Computed values

r2SCAN+U gives BiNiO(AsO4) (P-1) (at 600 K) a lattice thermal conductivity within one 100 nm grain (a) of 1.9 W/(m K), a lattice thermal conductivity within one 100 nm grain (b) of 2.0 W/(m K) and a lattice thermal conductivity within one 100 nm grain (c) of 1.9 W/(m K).
r²SCAN predicts that intermetallic Hf$_2$MnPt (P4/mmm) has a volume of 18 Å³ per atom.
r2SCAN+rVV10 predicts that potassium thallium selenide (KTlSe$_3$) (Cmc2$_1$) has a band centre from the valence band top (filled shells, Se 4p) of -2.57 eV.
r²SCAN gives iron cobalt boride (FeCoB$_2$) (P2$_1$/m) a calculated band gap of 0.0 eV.
GGA-PBEsol predicts that intermetallic GaSc$_2$Au (Fm$\bar{3}$m) has a density of states within about 0.2 eV of the Fermi level of 0.878 states/eV per atom, a Drude plasma energy (mean over directions) of 4.128 eV and a resistivity times mean free path, ρλ (mean over directions) of 13.89 10⁻¹⁶ Ω m².
r2SCAN with HSE06 band edges predicts that Cl on O's site in Ba2Zr7O16 (R-3) (site 18f at 0.01 0.27 0.96, in the growth that favours it most) (remark: further charges may be stable) has a formation energy with Fermi level at valence band top (charge +1) of -1.56 eV and a formation energy with Fermi level at valence band top (charge 0) of 3.10 eV.
r²SCAN predicts that intermetallic Ba$_5$Ag$_3$ (I4/mcm) has a magnetisation of 0.012 T and a spin polarisation at Fermi level of 10 %.
r²SCAN predicts that sodium erbium oxide (NaErO$_2$) (R$\bar{3}$m) has a field gradient Vzz (Na) of -0.29 ×10²¹ V/m², a field gradient's asymmetry (Na) of 0.00, a quadrupole coupling size (Na) of 0.742 MHz, a highest NQR line (Na) of 0.371 MHz, a field gradient Vzz (O) of 0.35 ×10²¹ V/m² and a field gradient's asymmetry (O) of 0.00.
MACE-MPA-0 (machine-learned potential) gives NbAlPbSrO$_6$ (F$\bar{4}$3m) a formation energy of -2.7 eV per atom.
HSE gives strontium lanthanum chromium oxide (SrLa$_2$Cr$_2$O$_7$) (I4/mmm) a sizes of the largest moments within atomic spheres (Cr) of 2.35 μB.
r2SCAN+U predicts that Co3Sn(PO4)4 (Pm) has a gap slope with pressure of -23.3 meV/GPa, a calculated gap slope with log volume of 1.42 eV, a calculated least direct gap slope with log volume of 1.12 eV, a log moment slope with log volume of 0.03 and a hydrostatic bulk modulus of 61.2 GPa.
r²SCAN gives yttrium nickel boride (YNi$_4$B) (P6/mmm) an interband ε2 (3 eV) of 11 and an interband ε2 (5 eV) of 6.5.
r²SCAN predicts that Cr23C6-type Al$_3$Ni$_{20}$B$_6$ has a highest mode slope of 4.2 cm-1/GPa, a highest mode Gruneisen parameter of 1.70, a least Gruneisen parameter of modes from 50 cm-1 of 1.28 and a bulk modulus of 238 GPa.
r²SCAN predicts that a randomly mixed alloy of (Ta$_x$Nb$_{1-x}$)$_2$O$_5$ (x = 0.875) (C2/c) has a formation energy of -3.1 eV per atom.
r²SCAN predicts that Ga$_5$Ge$_2$Bi (Pm) has a density of 6.24 g/cm³, an energy above competing phases of 62 meV/atom, a cohesive energy of 2.97 eV/atom and a states at Fermi level of 0.15 per eV per atom.
r²SCAN gives intermetallic Y$_2$FeGa$_8$ (P4/mmm) a log moment slope with log volume of 1.58 and a hydrostatic bulk modulus of 78.7 GPa.